First-principles data

Task: estimate the rev-vdW-DF2 result for PdAu (P3m1, no. 156).
Answer: volume 16.4 Å^3/atom

Task: estimate the PET-OMat-S (machine-learned potential) result for a (11-20)-oriented InZnMg surface (P-6m2, no. 187) (11.6-Å-thick slab).
Answer: surface energy 0.51 J m⁻²

Task: estimate the r2SCAN result for BiCa4AsO (I4mm, no. 107).
Answer: largest component of the Pockels tensor 1.58 pm/V, largest EO figure of merit n³r 34.8 pm/V and largest n³r divided by the dielectric constant along the field 2.36 pm/V

Task: estimate the r2SCAN result for ZnZr5Sb3 (P63/mcm, no. 193).
Answer: volume 21.0 Å^3/atom